Simulation summary

Calculations on rhombohedral YCrB<sub>2</sub>O<sub>6</sub> (No. 148) with r2SCAN (remark: the magnetic order is undecided) yield a net magnetic moment of 0.00 μB/atom.
With r2SCAN, we obtain for Na4CeDy3S8 (R-3m) a site moments without the 4f moments of Dy (Ce) of 0.99 μB.